First-principles data

According to vdW-DF3-opt1, Zr<sub>4</sub>NbGa<sub>3</sub> (I4/mcm) has a density of states within about 0.4 eV of the Fermi level of 0.982 states/eV per atom.
According to r2SCAN, the (10-10) surface of Zr3Ti2Ga3 (P63/mcm) has a surface energy of 1.92 J/m².
At the r2SCAN+U level, LiIn<sub>2</sub>TiCl<sub>6</sub> (P-1) shows a band centre from the valence band top (filled shells, Cl 3p) of -3.16 eV.
According to r2SCAN+rVV10, W<sub>3</sub>(PO<sub>4</sub>)<sub>2</sub>(P<sub>2</sub>O<sub>7</sub>)<sub>3</sub> (P-3c1) has a formation energy of -2.16 eV per atom.